orthorhombic Ti4GaC2 in Cmcm, (010) face, top layer 2 Ti, then Ti
functional: r²SCAN
WF: 3.59 eV

trigonal Hf2Zr2Pb2C3 in P-3m1, (0001) face
functional: r²SCAN
WF: 4.84 eV

MoIr3 in P63/mmc, (10-10) surface
functional: r²SCAN
WF: 5.19 eV

hexagonal TiPdGe in P-62m, (10-10) face, top layer a half-occupied layer of Pd, then Ge
functional: r²SCAN
WF: 4.36 eV

hexagonal Sc6MnAs2 in P-62m, (10-10) face, t_film = 6.2 Å
functional: PBEsol
WF: 3.11 eV

cubic ordered Hf0.25Ti0.75C in Pm-3m, (210) face, top layer HfTiC2, then Ti2C2
functional: r²SCAN
WF: 3.85 eV

orthorhombic Hf3NiO in Cmcm, (023) face, spin-unpolarized
functional: r²SCAN
WF: 4.00 eV

rhombohedral MgSc2O in R3m, (11-20) face, t_film = 6.4 Å
functional: v2-sregTM
WF: 3.23 eV

hexagonal ThAu2 in P6/mmm, (0001) face, top layer Th, then 2 Au
functional: r²SCAN
WF: 2.82 eV

MnP-type WP, (001) face, top layer P, then W
functional: r²SCAN
WF: 4.87 eV

rock-salt InAs, (100) face, top layer InAs, then InAs
functional: r²SCAN
WF: 4.70 eV
measured: InAs (F-43m): work function 4.55 eV (300 K, photoelectric emission)

Li2Mn2GaTe5 in P21, (100) surface
functional: r²SCAN
WF: 5.31 eV

orthorhombic La3Mg2Au3Sn in Amm2, (001) face, top layer 2 Au, then La
functional: r²SCAN
WF: 3.63 eV

hexagonal Hf5NiPb3 in P63/mcm, (11-20) face, spin-unpolarized
functional: r²SCAN+rVV10
WF: 4.17 eV

tetragonal RhCo in I41/amd, (101) face, t_film = 13.0 Å
functional: PBEsol
WF: 4.65 eV

orthorhombic ZrNbP in Pnma, (210) face
functional: r²SCAN
WF: 3.89 eV

orthorhombic YPd2Ge in Pnma, (101) face, top layer Y, then Y and Pd2Ge
functional: r²SCAN
WF: 3.18 eV

hexagonal La3Rh2NiSn3 in P-62m, (10-10) face, t_film = 19.4 Å
functional: vdW-DF3-opt2
WF: 2.98 eV

rhombohedral Pb3Bi3InTe8 in R-3m, (11-20) face
functional: r²SCAN+rVV10
WF: 3.95 eV

CaPd4Ag in F-43m, (110) surface, ending in CaPd2Ag over 2 Pd
functional: r²SCAN
WF: 3.76 eV

rock-salt ScSe in Fm-3m, (110) surface, ending in half a plane of ScSe over ScSe
functional: r²SCAN
WF: 2.87 eV

tetragonal Nb2MoZn in P4/mmm, (110) face, t_film = 6.9 Å
functional: PBEsol
WF: 4.71 eV

tetragonal PaSn4 in I4/m, (121) face
functional: r²SCAN
WF: 3.86 eV

cubic LiNbRu2 in Fm-3m, (221) face
functional: r²SCAN
WF: 3.86 eV